Computed values

orthorhombic PtIrRhFe (Pmmm) by r2SCAN => average Fe Bader charge 0.93 e, average Rh Bader charge -0.08 e, average Ir Bader charge -0.36 e, average Pt Bader charge -0.49 e
Zn2Sn2SbAs3 (C2) by r2SCAN+rVV10 => ρ_calc 5.62 g cm⁻³, decomposition energy (negative if stable) 14 meV atom⁻¹, cohesive energy per atom 2.98 eV atom⁻¹
hexagonal IrSr2O4 (P-62m) by r2SCAN (remark: with most of the surface rearranged) => mean surface energy of the equilibrium morphology 1.04 J/m^2, surface area fraction of the dominant form on the equilibrium crystal shape 33 %, flatness of the Wulff construction 1.09, equilibrium crystal shape (ECS) elongation 1, sphericity (Wulff construction) 0.96, energy of formation of a 5 nm nanocrystal -2.014 eV atom⁻¹
orthorhombic InAgHf4 (Cmmm) by r2SCAN => resistivity–mean free path product along the worst axis 24.1 ×10⁻¹⁶ Ω m²
LaSmNI2Br (C2/m) by r2SCAN+rVV10 shifted to the HSE06 gap (remark: 4f levels left out) => calculated excess of the optical onset over the energy gap 0.33 eV, direct absorption onset at α = 10 μm⁻¹ 4.04 eV, linear absorption coefficient (direct transitions, 589 nm) 0.00 per μm, ideal solar cell efficiency η (thickness L = 0.5 μm, direct absorption) 6.8 %
VNiSi (Pnma) by r2SCAN + SOC => orbital moment μL of Ni for b-axis magnetisation 0.004 μ_B, mL(V) with spins along the a direction -0.008 μ_B, mL(Ni) with spins along the a direction 0.001 μ_B
KHgI (P4/nmm) by r2SCAN+rVV10 => DOS effective mass md* of the conduction band 0.80 m₀, effective density of states at the conduction band edge at 300 K 1.8e+19 cm⁻³, energy separation between the two lowest conduction bands 0.00 eV, hole effective mass 0.38 m₀, hole DOS effective mass 1.0 m₀, Nv at 300 K 2.5e+19 cm⁻³
monoclinic Al3GaN4 (Pm), Vac(N) center, 1a site at (0.88, 0, 0.34) by HSE06 (remark: further charges may be stable) => (−/0) level relative to the valence band maximum 4.37 eV, (−/0) level's depth below the conduction band minimum 0.56 eV
monoclinic La2SiO5 (C2/c), H(i) center, under the most favorable growth conditions for the defect by r2SCAN with HSE06 band edges => formation energy with the Fermi level at midgap 0.69 eV
weberite-type TaLa3O7 by r2SCANh => calculated band-gap energy 4.86 eV [measured: band gap = 4.6 eV (orthorhombic weberite)]
Fr2GeTe3O12 (R-3m) by r2SCAN => energy above the hull (EAH) 0.0 meV atom⁻¹, ρ_calc 7.05 g cm⁻³, formation energy per atom including spin-orbit coupling -1.389 eV atom⁻¹
AmPd2Pt3 (P6/mmm) by r2SCAN => absolute value of the spin moment μS at the Am site (SOC included) 6.02 μ_B
triclinic C12H21BrO3 (P-1) by r2SCAN+rVV10 => energy above the hull (EAH) 113 meV atom⁻¹, cohesive energy per atom 4.40 eV atom⁻¹, ρ_calc 1.56 g cm⁻³
Hf2(BO4)(PO4) (I-4) by r2SCAN => magnetic moment 0.00 μB/atom
tetragonal Ga2TeS (P4/mmm), fixed Al2TeS cell by LDA => lowest q = 0 optical phonon frequency ν_opt (minus sign if imaginary) -132.4 cm-1
(Ta2O5)0.565(Al2O3)0.176(Nb2O5)0.111(SiO2)0.148 glass by r2SCAN+rVV10 (remark: a learned potential made the glass; this method failed its lab check; its conductivities tend to be low) => Allen–Feldman κ at 600 K 0.796 W/(m K)